r2SCAN+D3(BJ) run on ZrMo2O8 [C2/m], +0.8% uniaxial strain along [001] finished: electron effective mass = 1.01 m_e
DFT-r2SCAN run on CdBeS2 [P-4m2], at 600 K finished: a-axis phonon thermal conductivity κ_ph = 6.5 W m⁻¹ K⁻¹, lattice thermal conductivity along the b axis = 6.5 W m⁻¹ K⁻¹, c-axis lattice thermal conductivity = 4.6 W m⁻¹ K⁻¹
B3LYP run on KCoO2 [P4/nmm], +2% biaxial strain in the (001) plane, other dimensions held (remark: not the ground state) finished: wavenumber of the lowest-lying optical phonon at the Brillouin zone centre (negative if imaginary) = 100.6 cm⁻¹
DFT-r2SCAN run on alpha-BiTaO4, neutral V_Ta center, Ta-rich finished: unrelaxed formation energy E_f = 20.57 eV
DFT-r2SCAN run on Ti2VMo [F-43m] finished: imaginary part of the interband dielectric function at 3 eV = 17, imaginary part of the interband dielectric function at 5 eV = 10
a dielectric-dependent hybrid + spin-orbit coupling run on β-Al1.5Ga0.5O3–β-Ga2O3 heterointerface grown on β-Al0.75Ga1.25O3(−201) finished: conduction band offset (second layer relative to the first layer) = -1.251 eV, calculated bandgap of the first layer = 6.859 eV, calculated bandgap of the second layer = 5.210 eV
r2SCAN+rVV10 run on SnOF2 [Cmcm] finished: volume = 12.6 Å3/atom
DFT-HSE06 run on Ge2As2Te5 [P-3m1], V_As center (remark: further charges may be stable) finished: (+1/−3) defect level above the top of the valence band = 0.02 eV, (+1/−3) defect level below the bottom of the conduction band = 0.46 eV
DFT-r2SCAN run on amorphous La0.36Ti0.35Al0.29O1.68 (remark: a learned potential made the glass) finished: static relative permittivity ε_r = 18.856
DFT-r2SCAN run on La2SiO4(CO3) [P-1], at 300 K finished: median free path of the heat carriers = 12 nm, median speed of heat-carrying phonons = 2.5 km s⁻¹, median relaxation time of heat-carrying phonons = 4.5 ps
r2SCAN+rVV10 run on Bi3Te2S [P-3m1], Nb_Bi center (next to 3 S), 1 in 18 finished: ΔE_sub = -0.36 eV
DFT-r2SCAN run on La2Ni [P-62m] finished: bulk resistivity times mean free path along the axis where the product is largest = 20.3 ×10⁻¹⁶ Ω m²